DFT results

r²SCAN gives the 119Sn Mössbauer resonance in SnGaTi6 in Pm-3 an isomer shift (IS) at the Sn site relative to CaSnO3 or SnO2 of 1.50 mm/s and a ΔE_Q(Sn) of 0.00 mm/s. r²SCAN gives the 119Sn Mössbauer resonance in Sn2LiNaS4 in Fmm2 an isomer shift (IS) at the Sn site relative to CaSnO3 or SnO2 of 2.46 mm/s, a ΔE_Q(Sn) of 0.27 mm/s, a V_zz at the Sn nucleus of -3.22 ×10²¹ V/m² and a tin electric field gradient (EFG) asymmetry parameter of 0.42. r²SCAN+rVV10 gives the 119Sn Mössbauer resonance in SnON in C2/m an isomer shift (IS) at the Sn site relative to CaSnO3 or SnO2 of 3.05 mm/s, a ΔE_Q(Sn) of 2.50 mm/s, a V_zz at the Sn nucleus of -30.1 ×10²¹ V/m² and a tin electric field gradient (EFG) asymmetry parameter of 0.14. r²SCAN predicts that the 119Sn Mössbauer resonance in SnIrTi6 in Amm2 has an isomer shift (IS) at the Sn site relative to CaSnO3 or SnO2 of 1.59 mm/s, a ΔE_Q(Sn) of 0.29 mm/s, a V_zz at the Sn nucleus of -3.44 ×10²¹ V/m² and a tin electric field gradient (EFG) asymmetry parameter of 0.40. r²SCAN predicts that the 119Sn Mössbauer resonance in SnCu3Cs2F12 in R-3m has an isomer shift (IS) at the Sn site relative to CaSnO3 or SnO2 of -0.22 mm/s, a ΔE_Q(Sn) of -0.20 mm/s, a V_zz at the Sn nucleus of 2.36 ×10²¹ V/m² and a tin electric field gradient (EFG) asymmetry parameter of 0.02. r²SCAN predicts that the 119Sn Mössbauer resonance in Sn2Pt9Pd in P4/mmm has an isomer shift (IS) at the Sn site relative to CaSnO3 or SnO2 of 1.26 mm/s, a ΔE_Q(Sn) of 0.08 mm/s, a V_zz at the Sn nucleus of -0.93 ×10²¹ V/m² and a tin electric field gradient (EFG) asymmetry parameter of 0.00. r²SCAN predicts that the 119Sn Mössbauer spectrum of Y6Mg23Sn in Fm-3m has an isomer shift (IS) at the Sn site relative to CaSnO3 or SnO2 of 1.97 mm/s and a ΔE_Q(Sn) of 0.00 mm/s. r²SCAN predicts that the 119Sn Mössbauer resonance in ordered V3Sn0.5Si0.5 in Pm-3 has an isomer shift (IS) at the Sn site relative to CaSnO3 or SnO2 of 1.47 mm/s and a ΔE_Q(Sn) of 0.00 mm/s. r²SCAN predicts that the 119Sn Mössbauer resonance in SnZrHf2 in Cmcm has an isomer shift (IS) at the Sn site relative to CaSnO3 or SnO2 of 1.64 mm/s, a ΔE_Q(Sn) of 0.32 mm/s, a V_zz at the Sn nucleus of -3.84 ×10²¹ V/m² and a tin electric field gradient (EFG) asymmetry parameter of 0.17. r²SCAN predicts that the 119Sn Mössbauer resonance in SnSc2N in R-3m has an isomer shift (IS) at the Sn site relative to CaSnO3 or SnO2 of 2.13 mm/s, a ΔE_Q(Sn) of 2.82 mm/s, a V_zz at the Sn nucleus of -34.0 ×10²¹ V/m² and a tin electric field gradient (EFG) asymmetry parameter of 0.00. r²SCAN gives the 119Sn Mössbauer resonance in SnFeMgLaO6 in Pc an isomer shift (IS) at the Sn site relative to CaSnO3 or SnO2 of 0.20 mm/s, a ΔE_Q(Sn) of -0.23 mm/s, a V_zz at the Sn nucleus of 2.75 ×10²¹ V/m² and a tin electric field gradient (EFG) asymmetry parameter of 0.42. r²SCAN gives the 119Sn Mössbauer spectrum of MnFe2SnC in C2/m an isomer shift (IS) at the Sn site relative to CaSnO3 or SnO2 of 1.61 mm/s, a ΔE_Q(Sn) of -0.54 mm/s, a V_zz at the Sn nucleus of 6.29 ×10²¹ V/m² and a tin electric field gradient (EFG) asymmetry parameter of 0.52. r²SCAN predicts that the 119Sn Mössbauer resonance in ordered Ba1.5Sr0.5Sn in Ibam has an isomer shift (IS) at the Sn site relative to CaSnO3 or SnO2 of 1.91 mm/s, a ΔE_Q(Sn) of -0.23 mm/s, a V_zz at the Sn nucleus of 2.79 ×10²¹ V/m² and a tin electric field gradient (EFG) asymmetry parameter of 0.04. r²SCAN gives the 119Sn Mössbauer resonance in Sn3YLa5 in P6_3/mcm an isomer shift (IS) at the Sn site relative to CaSnO3 or SnO2 of 1.85 mm/s, a ΔE_Q(Sn) of 0.30 mm/s, a V_zz at the Sn nucleus of -3.58 ×10²¹ V/m² and a tin electric field gradient (EFG) asymmetry parameter of 0.15. r²SCAN gives the 119Sn Mössbauer resonance in SnZrLi2Se4 in P2/m an isomer shift (IS) at the Sn site relative to CaSnO3 or SnO2 of 3.67 mm/s, a ΔE_Q(Sn) of -0.18 mm/s, a V_zz at the Sn nucleus of 2.21 ×10²¹ V/m² and a tin electric field gradient (EFG) asymmetry parameter of 0.10. r²SCAN gives the 119Sn Mössbauer resonance in SnRhAgS3 in Cmcm an isomer shift (IS) at the Sn site relative to CaSnO3 or SnO2 of 2.19 mm/s, a ΔE_Q(Sn) of 1.61 mm/s, a V_zz at the Sn nucleus of -19.3 ×10²¹ V/m² and a tin electric field gradient (EFG) asymmetry parameter of 0.17. r²SCAN gives the 119Sn Mössbauer resonance in Sn2InY2 in P4/mbm an isomer shift (IS) at the Sn site relative to CaSnO3 or SnO2 of 1.95 mm/s, a ΔE_Q(Sn) of 1.45 mm/s, a V_zz at the Sn nucleus of -17.4 ×10²¹ V/m² and a tin electric field gradient (EFG) asymmetry parameter of 0.12. r²SCAN predicts that the 119Sn Mössbauer resonance in SnGaInMg in F-43m has an isomer shift (IS) at the Sn site relative to CaSnO3 or SnO2 of 2.64 mm/s and a ΔE_Q(Sn) of 0.00 mm/s. r²SCAN predicts that the 119Sn Mössbauer resonance in SnAu4Ba in Cmcm has an isomer shift (IS) at the Sn site relative to CaSnO3 or SnO2 of 1.89 mm/s. r²SCAN+rVV10 gives the 119Sn Mössbauer resonance in SnSr4SbO in Cmcm an isomer shift (IS) at the Sn site relative to CaSnO3 or SnO2 of 1.98 mm/s, a ΔE_Q(Sn) of -1.11 mm/s, a V_zz at the Sn nucleus of 12.9 ×10²¹ V/m² and a tin electric field gradient (EFG) asymmetry parameter of 0.45. r²SCAN+rVV10 gives the 119Sn Mössbauer spectrum of SnSe2 in I-42d an isomer shift (IS) at the Sn site relative to CaSnO3 or SnO2 of 1.57 mm/s, a ΔE_Q(Sn) of -0.12 mm/s, a V_zz at the Sn nucleus of 1.40 ×10²¹ V/m² and a tin electric field gradient (EFG) asymmetry parameter of 0.00. r²SCAN gives the 119Sn Mössbauer resonance in SnCoY in P-62m an isomer shift (IS) at the Sn site relative to CaSnO3 or SnO2 of 1.64 mm/s. r²SCAN gives the 119Sn Mössbauer resonance in Sn3PtIr2Y3 in P-62m an isomer shift (IS) at the Sn site relative to CaSnO3 or SnO2 of 1.63 mm/s, a ΔE_Q(Sn) of 0.81 mm/s, a V_zz at the Sn nucleus of -9.72 ×10²¹ V/m² and a tin electric field gradient (EFG) asymmetry parameter of 0.12. r²SCAN+rVV10 predicts that the 119Sn Mössbauer spectrum of Na2ThSnTe4 in P2/m has an isomer shift (IS) at the Sn site relative to CaSnO3 or SnO2 of 3.74 mm/s, a ΔE_Q(Sn) of -0.25 mm/s, a V_zz at the Sn nucleus of 3.06 ×10²¹ V/m² and a tin electric field gradient (EFG) asymmetry parameter of 0.07.